Calculations on K3Ta3O6(BO3)2 in P-62m with HSE06 yield a magnetic moment of 0.00 μB per formula unit.

Calculations on hexagonal Ga<sub>2</sub>MnMg<sub>6</sub> in P-62m with r2SCAN (remark: not the ground state) yield a magnetic moment of 3.67 μB per formula unit.

Calculations on CaRhPtO6 in P312 with HSE06 (remark: another spin order may be lower) yield a magnetic moment of 3.00 μB per formula unit.

Calculations on CaNiAsH2 in P-6m2 with r2SCAN yield a magnetic moment of 0.00 μB per formula unit.

With r2SCAN, we obtain for Sr4Mn6MoO16 in I-43m (remark: another spin order may be lower) a magnetic moment of 23.98 μB per formula unit.

Calculations on orthorhombic Fe<sub>5</sub>Mn<sub>24</sub> in Fmm2 with r2SCAN (remark: the magnetic order is undecided) yield a magnetic moment of 0.00 μB per formula unit.

With r2SCAN, we obtain for triclinic Ca<sub>2</sub>Se<sub>3</sub>O<sub>8</sub> in P-1 a magnetic moment of 0.00 μB per formula unit.

With HSE06, we obtain for tetragonal Th<sub>2</sub>CuAgN<sub>2</sub>S<sub>2</sub> in P-4m2 a magnetic moment of 0.00 μB per formula unit.

With r2SCAN, we obtain for cubic potassium hexafluorobismuthate(V) in Fm-3m, no. 225 a magnetic moment of 0.00 μB per formula unit.

With r²SCAN+rVV10, we obtain for UMoO5 in P2221 a magnetic moment of 0.00 μB per formula unit.

Calculations on příbramite (CuSbSe<sub>2</sub>) with PBE yield a magnetic moment of 0.00 μB per formula unit.

With PBE, we obtain for FeIrP in Amm2 (remark: another spin order may be lower) a magnetic moment of 2.06 μB per formula unit.

With r2SCAN, we obtain for hexagonal SnAgPu in P6<sub>3</sub>/mmc a magnetic moment of 5.80 μB per formula unit.

Calculations on monoclinic ZrLuO<sub>3</sub>I in C2/m with optB86b-vdW yield a magnetic moment of 0.00 μB per formula unit.

Calculations on Gd3RuO6 in Ia-3 with r2SCAN (remark: the magnetic order is undecided) yield a magnetic moment of 6.0 μB per formula unit.

With r2SCAN, we obtain for Ti2Ir5AlB2 in P4/mbm a magnetic moment of 0.00 μB per formula unit.

With LDA, we obtain for trigonal ZnAuRb in P-3m1 a magnetic moment of 0.00 μB per formula unit.

With BEEF-vdW, we obtain for rhombohedral Mn<sub>2</sub>O<sub>3</sub> in R-3c a magnetic moment of 0.00 μB per formula unit.

With RPBE, we obtain for orthorhombic FeNdO<sub>3</sub> in Pnma (remark: in its own antiferromagnetic order; 4f moments left out) a magnetic moment of 0.00 μB per formula unit.

Calculations on monoclinic Ga<sub>2</sub>Na<sub>2</sub>O<sub>3</sub> in C2/m with r2SCAN yield a magnetic moment of 0.00 μB per formula unit.

Calculations on tetragonal SiO<sub>2</sub> in I4/mcm with r²SCAN0 yield a magnetic moment of 0.00 μB per formula unit.

With PW91, we obtain for CoPtNi in P3m1 (remark: another spin order may be lower) a magnetic moment of 2.72 μB per formula unit.

Calculations on tetragonal HgPd<sub>2</sub>Mg in P4/mmm with r2SCAN yield a magnetic moment of 0.00 μB per formula unit.

With r²SCAN+rVV10, we obtain for 1T-Gd<sub>2</sub>CCl<sub>2</sub> (remark: the magnetic order is undecided) a magnetic moment of 0.00 μB per formula unit.

Calculations on trigonal CaEuO<sub>2</sub>H<sub>2</sub>Cl<sub>2</sub> in P3m1 with r2SCAN yield a magnetic moment of 7.00 μB per formula unit.

Calculations on orthorhombic CrP in Pnma with r²SCAN+rVV10 yield a magnetic moment of 0.00 μB per formula unit.

Calculations on Magnéli phase V<sub>4</sub>O<sub>7</sub> with vdW-DF2 yield a magnetic moment of 6.00 μB per formula unit.

Calculations on orthorhombic PtRh<sub>2</sub>Fe in Pmm2 with r2SCAN yield a magnetic moment of 4.06 μB per formula unit.

Calculations on tetragonal InAgS<sub>2</sub> with HSE06 yield a magnetic moment of 0.00 μB per formula unit.

With r²SCAN+U, we obtain for maricite MnNaPO<sub>4</sub> in Pnma a magnetic moment of 0.00 μB per formula unit.

With AM05, we obtain for CuCd(SeO3)2 in P21/c (remark: in its own antiferromagnetic order) a magnetic moment of 0.00 μB per formula unit.

Calculations on hexagonal AlV<sub>3</sub>B<sub>8</sub> in P-6m2 with r2SCAN yield a magnetic moment of 0.00 μB per formula unit.